{"formula": "Ag4Bi2O5", "sg": "Pnna", "xc": "r2SCAN", "remark": "no self-trapped carrier was found", "electron self-trapping energy [eV]": 0.00, "self-trapping energy of a metal- or metalloid-centered electron polaron [eV]": 0.00}